Simulation summary

ordered Ge0.75Si0.25 (Pmma) by LDA -> softest optical mode frequency at q = 0 (negative if unstable) 73.41 cm^-1
Rh3SbZn2 (P-3m1) by PET-OMat-S (machine-learned potential) -> softest optical mode frequency at q = 0 (negative if unstable) 103.1 cm^-1
Al4As3N (Amm2), (010) plane strained biaxially by +3%, remaining dimensions unchanged by PET-OMAD-S (machine-learned potential) -> softest optical mode frequency at q = 0 (negative if unstable) -123.9 cm^-1
MoO8SiY2 (I-4), with the lattice vectors of Y2GeMoO8 by CHGNet 0.3.0+D3(BJ) (machine-learned potential) -> softest optical mode frequency at q = 0 (negative if unstable) -91.04 cm^-1
In2Ga2BAs5 (I-4m2), +1.5% uniaxial strain along [110] by PBEsol -> softest optical mode frequency at q = 0 (negative if unstable) 43.33 cm^-1
TaAu (Cmme), at 20 GPa by HSE06 -> softest optical mode frequency at q = 0 (negative if unstable) 56.89 cm^-1
BGa4Sb5 (R3m), with the lattice vectors of Al4BSb5 by r2SCAN -> softest optical mode frequency at q = 0 (negative if unstable) 36.93 cm^-1
HfSn2 (Cmcm), -1.5% biaxial strain in the (001) plane by r2SCAN -> softest optical mode frequency at q = 0 (negative if unstable) 61.54 cm^-1
GeO7Sc2Si (Cm), (001) plane strained biaxially by -2.25%, remaining dimensions unchanged by PBEsol -> softest optical mode frequency at q = 0 (negative if unstable) 114.6 cm^-1, direction-averaged optical dielectric constant 3.742, n_avg (long-wavelength limit, mean over directions) 1.934
AuF6LiNa (P-31c) by SevenNet-l3i5 (machine-learned potential) -> softest optical mode frequency at q = 0 (negative if unstable) 42.37 cm^-1
Br6CsHgIn (P312) by PBEsol -> softest optical mode frequency at q = 0 (negative if unstable) 26.21 cm^-1, direction-averaged optical dielectric constant 3.441, n_avg (long-wavelength limit, mean over directions) 1.855
FeGaPb (F-43m) by PET-OMat-S (machine-learned potential) (remark: not the ground state) -> softest optical mode frequency at q = 0 (negative if unstable) 105.6 cm^-1
MgYNO (Pmc21) by r2SCAN+D3(BJ)-ATM -> softest optical mode frequency at q = 0 (negative if unstable) 112.2 cm^-1, direction-averaged optical dielectric constant 4.574, n_avg (long-wavelength limit, mean over directions) 2.139
MgPt (P4/mmm) by HSEsol -> softest optical mode frequency at q = 0 (negative if unstable) 248.3 cm^-1
BaIn2La (P4/mmm) by PET-OMAD-S (machine-learned potential) -> softest optical mode frequency at q = 0 (negative if unstable) 61.95 cm^-1
Ba2O6SbTl (I4/m) by HSE06 -> softest optical mode frequency at q = 0 (negative if unstable) 35.23 cm^-1
BiSbTe3 (P2/m), at 0.5 gigapascals by optB88-vdW -> softest optical mode frequency at q = 0 (negative if unstable) 31.14 cm^-1
BaBr5SbSr3 (Imm2), (010) biaxial strain, ε = -0.8% by PBEsol -> softest optical mode frequency at q = 0 (negative if unstable) 34.90 cm^-1
CoSb2-type IrN2, -1.2% axial strain in the [010] direction by PBEsol -> softest optical mode frequency at q = 0 (negative if unstable) 177.9 cm^-1
GaPtV2 (P4/mmm) by MACE-MPA-0 (machine-learned potential) -> softest optical mode frequency at q = 0 (negative if unstable) 91.06 cm^-1
InPdPtSc (F-43m) by HSE12 -> softest optical mode frequency at q = 0 (negative if unstable) 79.85 cm^-1
CaO4Ru (I41/a) by MACE-MPA-0 (machine-learned potential) -> softest optical mode frequency at q = 0 (negative if unstable) 74.34 cm^-1
O4PtSi (I41md) by r2SCAN -> softest optical mode frequency at q = 0 (negative if unstable) 123.6 cm^-1
Cs3SbS3 (R3m) by r2SCAN+D4 -> softest optical mode frequency at q = 0 (negative if unstable) 40.13 cm^-1, direction-averaged optical dielectric constant 3.773, n_avg (long-wavelength limit, mean over directions) 1.942, linear birefringence (e-ray index minus o-ray index) -0.107